With DFT (LDA), we obtain for AlGa (space group P4/mmm) a volume of the unit cell (2 atoms) of 32.54 Å³ and a volume per atom of 16.27 Å³.